PET-MAD, harmonic, on a structure that the potential relaxed and DFT didn't gives Mo2YN3 [P-3] a ratio of the lowest phonon gap's upper edge to its lower (1 if there is no gap) by a learned potential of 1.38, a zero-point energy by a learned potential of 70.3 meV per atom and a vibrational entropy at 298 K by a learned potential of 105.0 J/(mol K).

PBEsol+DMFT predicts that Ni3CaSb2 [C2/m] has an electronic heat capacity coefficient γ of 12.690 mJ/(mol K²).